Computed values

## cesium rubidium lithium telluride Cs2RbLi2Te2 (I4/mmm, #139)
r2SCAN+rVV10 results
unit cell volume (Z = 2): 584.9 Å³